First-principles data

trigonal As4Ca3Cu2Mg2 (P-3m1) / r2SCAN+rVV10 / total spin moment: 0.00 μB/formula unit
cubic Mg24SnTe32Zn7 (P-43m) / HSEsol / total spin moment: 0.00 μB/formula unit